1. Br5Fr3Rb2 (C2/m, No. 12): r2SCAN+rVV10 shifted to the HSE06 gap direct absorption onset at α = 1 μm⁻¹ 5.20 eV, calculated onset–gap separation (E_onset − E_gap) 0.03 eV, direct absorption onset at α = 10 μm⁻¹ 6.12 eV, direct-transition absorption coefficient α(589 nm) 0.00 per μm, theoretical maximum power conversion efficiency of a 0.5 μm thick solar cell from direct absorption 0.0 %
2. BiO8RbSe2 (P-3, No. 147): r2SCAN shifted to the HSE06 gap direct absorption onset at α = 1 μm⁻¹ 4.92 eV, calculated onset–gap separation (E_onset − E_gap) 0.09 eV, direct absorption onset at α = 10 μm⁻¹ 5.20 eV, direct-transition absorption coefficient α(589 nm) 0.00 per μm, theoretical maximum power conversion efficiency of a 0.5 μm thick solar cell from direct absorption 0.0 %
3. LaSbO4 (C2/c): r2SCAN shifted to the HSE06 gap direct absorption onset at α = 1 μm⁻¹ 4.53 eV, calculated onset–gap separation (E_onset − E_gap) 0.37 eV, direct absorption onset at α = 10 μm⁻¹ 5.34 eV, direct-transition absorption coefficient α(589 nm) 0.00 per μm, theoretical maximum power conversion efficiency of a 0.5 μm thick solar cell from direct absorption 0.0 %
4. MgO5SnSr2 (Cmc21, No. 36): r2SCAN shifted to the HSE06 gap direct absorption onset at α = 1 μm⁻¹ 4.05 eV, calculated onset–gap separation (E_onset − E_gap) 0.27 eV, direct absorption onset at α = 10 μm⁻¹ 5.16 eV, direct-transition absorption coefficient α(589 nm) 0.00 per μm, theoretical maximum power conversion efficiency of a 0.5 μm thick solar cell from direct absorption 0.0 %
5. CoF8Y2 (C2/m, No. 12): r2SCAN+U shifted to the HSE06 gap direct absorption onset at α = 1 μm⁻¹ 7.51 eV, calculated onset–gap separation (E_onset − E_gap) 2.50 eV, direct absorption onset at α = 10 μm⁻¹ 9.04 eV, direct-transition absorption coefficient α(589 nm) 0.00 per μm, theoretical maximum power conversion efficiency of a 0.5 μm thick solar cell from direct absorption 0.0 %
6. CsPbCrF6 (Imma): r2SCAN+U shifted to the HSE06 gap direct absorption onset at α = 1 μm⁻¹ 5.88 eV, calculated onset–gap separation (E_onset − E_gap) 1.06 eV, direct absorption onset at α = 10 μm⁻¹ 6.88 eV, direct-transition absorption coefficient α(589 nm) 0.00 per μm, theoretical maximum power conversion efficiency of a 0.5 μm thick solar cell from direct absorption 0.0 %
7. GeK2O4Zn (Pca21, No. 29): r2SCAN shifted to the HSE06 gap direct absorption onset at α = 1 μm⁻¹ 4.94 eV, calculated onset–gap separation (E_onset − E_gap) 0.12 eV, direct absorption onset at α = 10 μm⁻¹ 5.53 eV, direct-transition absorption coefficient α(589 nm) 0.00 per μm, theoretical maximum power conversion efficiency of a 0.5 μm thick solar cell from direct absorption 0.0 %
8. F4K2O2U (C2/m, No. 12): r2SCAN shifted to the HSE06 gap direct absorption onset at α = 1 μm⁻¹ 5.96 eV, calculated onset–gap separation (E_onset − E_gap) 0.89 eV, direct absorption onset at α = 10 μm⁻¹ 6.43 eV, direct-transition absorption coefficient α(589 nm) 0.00 per μm, theoretical maximum power conversion efficiency of a 0.5 μm thick solar cell from direct absorption 0.0 %
9. Br8Cs3PbTl3 (R-3m, No. 166): r2SCAN+rVV10 shifted to the HSE06 gap direct absorption onset at α = 1 μm⁻¹ 4.33 eV, calculated onset–gap separation (E_onset − E_gap) 0.38 eV, direct absorption onset at α = 10 μm⁻¹ 4.88 eV, direct-transition absorption coefficient α(589 nm) 0.00 per μm, theoretical maximum power conversion efficiency of a 0.5 μm thick solar cell from direct absorption 0.0 %
10. F2N2O4Xe (P-1, No. 2): r2SCAN+rVV10 shifted to the HSE06 gap direct absorption onset at α = 1 μm⁻¹ 4.40 eV, calculated onset–gap separation (E_onset − E_gap) 0.42 eV, direct absorption onset at α = 10 μm⁻¹ 4.83 eV, direct-transition absorption coefficient α(589 nm) 0.00 per μm, theoretical maximum power conversion efficiency of a 0.5 μm thick solar cell from direct absorption 0.0 %
11. ordered YOI0.5Br0.5 (P4mm, No. 99): r2SCAN+rVV10 shifted to the HSE06 gap direct absorption onset at α = 1 μm⁻¹ 5.19 eV, calculated onset–gap separation (E_onset − E_gap) 0.65 eV, direct absorption onset at α = 10 μm⁻¹ 5.53 eV, direct-transition absorption coefficient α(589 nm) 0.00 per μm, theoretical maximum power conversion efficiency of a 0.5 μm thick solar cell from direct absorption 0.0 %
12. C10H9ClN2O6 (P-1, No. 2): r2SCAN+rVV10 shifted to the HSE06 gap direct absorption onset at α = 1 μm⁻¹ 3.97 eV, calculated onset–gap separation (E_onset − E_gap) 0.07 eV, direct absorption onset at α = 10 μm⁻¹ 4.25 eV, direct-transition absorption coefficient α(589 nm) 0.00 per μm, theoretical maximum power conversion efficiency of a 0.5 μm thick solar cell from direct absorption 0.0 %
13. AgBiO8W2 (C2/m, No. 12): r2SCAN shifted to the HSE06 gap with spin–orbit coupling direct absorption onset at α = 1 μm⁻¹ 3.58 eV, calculated onset–gap separation (E_onset − E_gap) 0.16 eV, direct absorption onset at α = 10 μm⁻¹ 4.24 eV, direct-transition absorption coefficient α(589 nm) 0.00 per μm, theoretical maximum power conversion efficiency of a 0.5 μm thick solar cell from direct absorption 0.9 %
14. Cl8Li2SnU (P-1, No. 2): r2SCAN+U shifted to the HSE06 gap direct absorption onset at α = 1 μm⁻¹ 3.20 eV, calculated onset–gap separation (E_onset − E_gap) 0.48 eV, direct absorption onset at α = 10 μm⁻¹ 4.95 eV, direct-transition absorption coefficient α(589 nm) 0.00 per μm, theoretical maximum power conversion efficiency of a 0.5 μm thick solar cell from direct absorption 3.6 %
15. Rb4AgBr5 (I4): r2SCAN+rVV10 shifted to the HSE06 gap direct absorption onset at α = 1 μm⁻¹ 4.66 eV, calculated onset–gap separation (E_onset − E_gap) 0.45 eV, direct absorption onset at α = 10 μm⁻¹ 5.40 eV, direct-transition absorption coefficient α(589 nm) 0.00 per μm, theoretical maximum power conversion efficiency of a 0.5 μm thick solar cell from direct absorption 0.0 %
16. CeCl5H (C2/c, No. 15): r2SCAN+rVV10 shifted to the HSE06 gap direct absorption onset at α = 1 μm⁻¹ 3.03 eV, calculated onset–gap separation (E_onset − E_gap) 0.11 eV, direct absorption onset at α = 10 μm⁻¹ 3.27 eV, direct-transition absorption coefficient α(589 nm) 0.00 per μm, theoretical maximum power conversion efficiency of a 0.5 μm thick solar cell from direct absorption 4.3 %
17. BiAsO3 (P21/m): r2SCAN+rVV10 shifted to the HSE06 gap direct absorption onset at α = 1 μm⁻¹ 3.82 eV, calculated onset–gap separation (E_onset − E_gap) 1.25 eV, direct absorption onset at α = 10 μm⁻¹ 4.13 eV, direct-transition absorption coefficient α(589 nm) 0.00 per μm, theoretical maximum power conversion efficiency of a 0.5 μm thick solar cell from direct absorption 0.2 %
18. AcNp2O9Rb3 (P-3m1, No. 164): r2SCAN shifted to the HSE06 gap direct absorption onset at α = 1 μm⁻¹ 4.24 eV, calculated onset–gap separation (E_onset − E_gap) 0.63 eV, direct absorption onset at α = 10 μm⁻¹ 4.38 eV, direct-transition absorption coefficient α(589 nm) 0.00 per μm, theoretical maximum power conversion efficiency of a 0.5 μm thick solar cell from direct absorption 0.1 %
19. MgInGaO4 (Imma): r2SCAN shifted to the HSE06 gap direct absorption onset at α = 1 μm⁻¹ 3.99 eV, calculated onset–gap separation (E_onset − E_gap) 0.31 eV, direct absorption onset at α = 10 μm⁻¹ 4.83 eV, direct-transition absorption coefficient α(589 nm) 0.00 per μm, theoretical maximum power conversion efficiency of a 0.5 μm thick solar cell from direct absorption 0.0 %
20. BaCo2F6 (P-31m): r2SCAN+U shifted to the HSE06 gap direct absorption onset at α = 1 μm⁻¹ 5.11 eV, calculated onset–gap separation (E_onset − E_gap) 0.03 eV, direct absorption onset at α = 10 μm⁻¹ 8.02 eV, direct-transition absorption coefficient α(589 nm) 0.00 per μm, theoretical maximum power conversion efficiency of a 0.5 μm thick solar cell from direct absorption 0.0 %
21. GaO4Ta (C2/m, No. 12): r2SCAN shifted to the HSE06 gap direct absorption onset at α = 1 μm⁻¹ 5.68 eV, calculated onset–gap separation (E_onset − E_gap) 0.26 eV, direct absorption onset at α = 10 μm⁻¹ 6.21 eV, direct-transition absorption coefficient α(589 nm) 0.00 per μm, theoretical maximum power conversion efficiency of a 0.5 μm thick solar cell from direct absorption 0.0 %
22. Mg2Zr5O12 (P-1): r2SCAN shifted to the HSE06 gap direct absorption onset at α = 1 μm⁻¹ 5.75 eV, calculated onset–gap separation (E_onset − E_gap) 0.04 eV, direct absorption onset at α = 10 μm⁻¹ 6.05 eV, direct-transition absorption coefficient α(589 nm) 0.00 per μm, theoretical maximum power conversion efficiency of a 0.5 μm thick solar cell from direct absorption 0.0 %
23. Br6GdIn2Na (C2, No. 5): r2SCAN+rVV10 shifted to the HSE06 gap direct absorption onset at α = 1 μm⁻¹ 3.68 eV, calculated onset–gap separation (E_onset − E_gap) 0.14 eV, direct absorption onset at α = 10 μm⁻¹ 4.59 eV, direct-transition absorption coefficient α(589 nm) 0.00 per μm, theoretical maximum power conversion efficiency of a 0.5 μm thick solar cell from direct absorption 0.5 %
24. Ni2AlO2(BO3) (Pbam): r2SCAN+U shifted to the HSE06 gap direct absorption onset at α = 1 μm⁻¹ 5.16 eV, calculated onset–gap separation (E_onset − E_gap) 0.34 eV, direct absorption onset at α = 10 μm⁻¹ 5.60 eV, direct-transition absorption coefficient α(589 nm) 0.00 per μm, theoretical maximum power conversion efficiency of a 0.5 μm thick solar cell from direct absorption 0.0 %
25. Bi6MgO20P4 (P-1, No. 2): r2SCAN shifted to the HSE06 gap with spin–orbit coupling direct absorption onset at α = 1 μm⁻¹ 4.39 eV, calculated onset–gap separation (E_onset − E_gap) 0.12 eV, direct absorption onset at α = 10 μm⁻¹ 4.69 eV, direct-transition absorption coefficient α(589 nm) 0.00 per μm, theoretical maximum power conversion efficiency of a 0.5 μm thick solar cell from direct absorption 0.0 %
26. (NH4)2Co(H2P2O7)2·2H2O (P-1, No. 2): r2SCAN+U+rVV10 shifted to the HSE06 gap direct absorption onset at α = 1 μm⁻¹ 6.36 eV, calculated onset–gap separation (E_onset − E_gap) 1.23 eV, direct absorption onset at α = 10 μm⁻¹ 8.44 eV, direct-transition absorption coefficient α(589 nm) 0.00 per μm, theoretical maximum power conversion efficiency of a 0.5 μm thick solar cell from direct absorption 0.0 %
27. Br4Cs3Tl (P2/c, No. 13): r2SCAN shifted to the HSE06 gap with spin–orbit coupling direct absorption onset at α = 1 μm⁻¹ 4.47 eV, calculated onset–gap separation (E_onset − E_gap) 0.06 eV, direct absorption onset at α = 10 μm⁻¹ 4.62 eV, direct-transition absorption coefficient α(589 nm) 0.00 per μm, theoretical maximum power conversion efficiency of a 0.5 μm thick solar cell from direct absorption 0.0 %
28. TiO(SO4)·H2O (P212121, No. 19): r2SCAN shifted to the HSE06 gap direct absorption onset at α = 1 μm⁻¹ 4.21 eV, calculated onset–gap separation (E_onset − E_gap) 0.01 eV, direct absorption onset at α = 10 μm⁻¹ 4.21 eV, direct-transition absorption coefficient α(589 nm) 0.00 per μm, theoretical maximum power conversion efficiency of a 0.5 μm thick solar cell from direct absorption 0.0 %
29. C8H11N3O4Zn (P-1, No. 2): r2SCAN+rVV10 shifted to the HSE06 gap direct absorption onset at α = 1 μm⁻¹ 4.16 eV, calculated onset–gap separation (E_onset − E_gap) 0.00 eV, direct absorption onset at α = 10 μm⁻¹ 4.20 eV, direct-transition absorption coefficient α(589 nm) 0.00 per μm, theoretical maximum power conversion efficiency of a 0.5 μm thick solar cell from direct absorption 0.0 %
30. monoclinic SiP2O7 (P21/c): r2SCAN shifted to the HSE06 gap direct absorption onset at α = 1 μm⁻¹ 9.24 eV, calculated onset–gap separation (E_onset − E_gap) 1.00 eV, direct absorption onset at α = 10 μm⁻¹ 9.81 eV, direct-transition absorption coefficient α(589 nm) 0.00 per μm, theoretical maximum power conversion efficiency of a 0.5 μm thick solar cell from direct absorption 0.0 %
31. Sm2(CN2)3 (C2/m): r2SCAN shifted to the HSE06 gap (remark: 4f levels left out) direct absorption onset at α = 1 μm⁻¹ 3.72 eV, calculated onset–gap separation (E_onset − E_gap) 0.15 eV, direct absorption onset at α = 10 μm⁻¹ 4.71 eV, direct-transition absorption coefficient α(589 nm) 0.00 per μm, theoretical maximum power conversion efficiency of a 0.5 μm thick solar cell from direct absorption 0.5 %
32. TeOF2 (Pca21): r2SCAN+rVV10 shifted to the HSE06 gap direct absorption onset at α = 1 μm⁻¹ 4.71 eV, calculated onset–gap separation (E_onset − E_gap) 0.02 eV, direct absorption onset at α = 10 μm⁻¹ 5.09 eV, direct-transition absorption coefficient α(589 nm) 0.00 per μm, theoretical maximum power conversion efficiency of a 0.5 μm thick solar cell from direct absorption 0.0 %